First-principles data

compound; symmetry; functional; PBEsol isotope effect P = κ_pure/κ_nat − 1 on the lattice thermal conductivity at 300 K [%]
chalcopyrite CdGeP2; I-42d; PBEsol; 3.9